Simulation summary

With r2SCAN+rVV10, we obtain for MgOY₃ [Pm3̄m, No. 221] a cell volume V of 112.0 Å³, a number of formula units Z of 1 and a volume per atom of 22.40 Å³.

With r2SCAN, we obtain for Heusler AlNi₂V a cell volume V (16 atoms) of 190.0 Å³.

Calculations on Co₃Sn₂V₂ [P4̄m2, No. 115] with r2SCAN yield a cell volume V (7 atoms) of 101.6 Å³ and a volume per atom of 14.52 Å³.

With optB88-vdW, we obtain for CuInMg₂Se₄ [Cm, No. 8] a cell volume V of 424.4 Å³ and a number of atoms in the cell of 16.

With PBEsol, we obtain for Cu₃Ni₃Sn₂ [Pm, No. 6] a cell volume V (Z = 1) of 104.1 Å³.

With PBEsol, we obtain for AsAuSr₂ [Fm3̄m, No. 225] a cell volume V (Z = 4) of 423.0 Å³.

With rev-vdW-DF2, we obtain for GeBiSbTe4 [R3m] a cell volume V (hexagonal axes) of 667.2 Å³, a number of formula units Z of 3 and a volume per atom of 31.77 Å³.

With r2SCAN, we obtain for chalcopyrite As₂MgSi a cell volume V of 373.9 Å³, a number of atoms in the cell of 16 and a volume per atom of 23.37 Å³.

With rVV10, we obtain for Mo₃S₃Se₂Te [Cm, No. 8] a cell volume V of 374.9 Å³ and a number of atoms in the cell of 18.

Calculations on C₂CrKO₆ [R3̄, No. 148] with r2SCAN+U yield a cell volume V (hexagonal axes, 30 atoms) of 359.1 Å³.

With SevenNet-0 (machine-learned potential), we obtain for Co₂Nb [Fd3̄m, No. 227] a cell volume V (Z = 8) of 307.8 Å³.

Calculations on SrCdWMoO8 [I-4] with HSE06 yield a cell volume V (24 atoms) of 327.7 Å³.

With r2SCAN+rVV10, we obtain for B1 NY a cell volume V (8 atoms) of 116.6 Å³ and a volume per atom of 14.57 Å³.

Calculations on AuAg3In2 [Pm] with SevenNet-l3i5 (machine-learned potential) yield a cell volume V (6 atoms) of 120.1 Å³.

Calculations on Ni15MnO16 [P-1] with r2SCAN+U yield a cell volume V of 592.0 Å³ and a number of atoms in the cell of 64.

With r2SCAN+D3(BJ)-ATM, we obtain for H₄LiNa₃ [Pm3̄m, No. 221] a cell volume V of 97.73 Å³, a number of formula units Z of 1 and a volume per atom of 12.22 Å³.